Computed values

Compound, Space group, Theory, Result
CsCl-type RuHf, -, DFT (PBE), unit cell volume 34.05 Å³; number of atoms in the cell 2; volume per atom 17.03 Å³
GaAuMg4, "I422, tetragonal", DFT (r2SCAN), volume of the unit cell (Z = 2) 240.0 Å³
CaCu5-type Cu5Sr, -, PET-OMat-S (machine-learned potential), cell volume V (6 atoms) 96.47 Å³
CaBaF4, "R-3m, rhombohedral", PET-MAD-S 1.6 (machine-learned potential), volume of the conventional unit cell (hexagonal axes) 298.7 Å³; number of formula units Z 3
IrSeI, "Pnma, orthorhombic", r2SCAN+rVV10, conventional cell volume 299.4 Å³; number of formula units Z 4; volume per atom 24.95 Å³
ordered Sn1.5Ge1.5N4, "P-6, hexagonal", PET-OMat-S (machine-learned potential), cell volume (14 atoms) 205.2 Å³
Sn4SbAs3, "Pm-3m, cubic", DFT (PBEsol), volume of the conventional unit cell 197.3 Å³; number of formula units Z 1
TiHfAl4O10, "Amm2, orthorhombic", r2SCAN+D3(BJ), conventional cell volume 336.2 Å³; number of formula units Z 2
B2 WMo, Pm-3m, SevenNet-0 (machine-learned potential), cell volume V 32.13 Å³; number of formula units Z 1
Zn4Ni3Ta3Cs6As10, "P-4m2, tetragonal", DFT (r2SCAN), volume of the unit cell (26 atoms) 679.9 Å³; volume per atom 26.15 Å³
Al2B3N5, "R3m, rhombohedral", PET-OMAD-S (machine-learned potential), "volume of the unit cell (hexagonal axes, 30 atoms) 230.2 Å³; volume per atom 7.673 Å³"
CuNiSn8, C222, DFT (r2SCAN), volume of the unit cell (Z = 2) 466.7 Å³
GaFeCu2S4, "I-4, tetragonal", r2SCAN+rVV10, cell volume V (Z = 2) 291.5 Å³
Sc2BaTe4, "Cmcm, orthorhombic", r2SCAN+rVV10, cell volume V (28 atoms) 893.2 Å³
AlNiCoTa, "P4mm, tetragonal", DFT (PBEsol), volume of the conventional unit cell 50.38 Å³; number of formula units Z 1; volume per atom 12.59 Å³
zinc telluride (ZnTe), "R-3, rhombohedral", r2SCAN+rVV10, "cell volume (hexagonal axes, 36 atoms) 1228 Å³; volume per atom 34.11 Å³"
Li4PH, "I4_1/a, tetragonal", DFT (r2SCAN), cell volume (24 atoms) 341.5 Å³
Zn2Pd3AgCa4, "C2, monoclinic", SG4, unit cell volume (20 atoms) 428.5 Å³
Zn4Cd3Se7, "R3m, rhombohedral", r2SCAN+rVV10, "volume of the unit cell (hexagonal axes, Z = 3) 1045 Å³"
GaTi2, "P6_3/mmc, hexagonal", DFT (PBE), cell volume V (6 atoms) 97.11 Å³
Hg3SbAs2P3, "P31m, trigonal", vdW-DF2, volume of the conventional unit cell 289.6 Å³; number of atoms in the cell 9
Mn3Co2IrSi6, C2/m, DFT (PBEsol), cell volume V (Z = 2) 262.0 Å³
Sc3SiC3, "Cmcm, orthorhombic", DFT (r2SCAN), unit cell volume (28 atoms) 371.3 Å³
TaNbO5, Cmcm, vdW-DF-cx, conventional cell volume (Z = 4) 529.0 Å³
alumotantite (aluminum orthotantalate), -, DFT (r2SCAN), conventional cell volume 240.0 Å³; number of formula units Z 4
Mn2TiMoO6, R3, r2SCAN+U, cell volume V (hexagonal axes) 332.1 Å³; number of formula units Z 3; volume per atom 11.07 Å³
calcium hexaluminate (CaAl12O19), "P6_3mc, hexagonal", DFT (r2SCAN), unit cell volume (Z = 2) 585.6 Å³
La4TiPS2, P2/m, PET-OMat-S (machine-learned potential), unit cell volume 218.3 Å³; number of atoms in the cell 8
Mo2V4MnTi, "Pmmn, orthorhombic", DFT (r2SCAN), unit cell volume 222.0 Å³; number of formula units Z 2; volume per atom 13.87 Å³
Bi7BaRb6O21, "R-3, rhombohedral", DFT (r2SCAN), "unit cell volume (hexagonal axes, 105 atoms) 1604 Å³; volume per atom 15.28 Å³"
NaCl-type lanthanum mononitride, -, DFT (PBEsol), volume of the unit cell (8 atoms) 145.0 Å³
SnNiAu2, "R3m, rhombohedral", HISS, "unit cell volume (hexagonal axes, 12 atoms) 216.7 Å³"